formula	space group	method	remark	E_f [eV/atom]	expt.
YNi2Zn	Pmma, No. 51	LDA	doubtful: it includes the strain energy of another functional's geometry	-0.42	-
Ca2ZnSb2	Pnma	r2SCAN+rVV10	-	-0.96	-
CaGeSe2	R-3m, No. 166	r2SCAN+rVV10	-	-1.18	-
Cu3V2O8	P-1, No. 2	optB86b-vdW	doubtful: it includes the strain energy of another functional's geometry	-1.61	-
TaVP4	Pmc21, No. 26	r²SCAN	-	-0.61	-
La6Ru3Ag	P21/m	r²SCAN	-	-0.27	-
Zr5In3	Cmmm, No. 65	LDA	doubtful: it includes the strain energy of another functional's geometry	-0.31	-
Y2Pd4Zn3	Cmce	r²SCAN	-	-0.76	-
LaBiSnS5	Pmc21, No. 26	r2SCAN+rVV10	-	-1.12	-
PuBr2Cl4	C2/m, No. 12	r2SCAN+rVV10	-	-1.46	-
Ag2PtCl6	R-3, No. 148	r2SCAN+rVV10	-	-0.72	Ag2PtCl6 (Fm-3m): formation enthalpy -527 kJ/mol (single crystal, 298 K)
MgHg4Te5	R3m	r2SCAN+rVV10	-	-0.33	-
CuCd2AlSe4	I-42m, No. 121	PET-OMat-S (machine-learned potential)	-	-0.61	-
Zr5Ru6Sn	Immm, No. 71	r²SCAN	-	-0.69	-
Ga2AlAsS3	Cm, No. 8	LDA	-	-0.76	-
NaBa2Fe2N3	C2/c, No. 15	r²SCAN	-	-0.54	-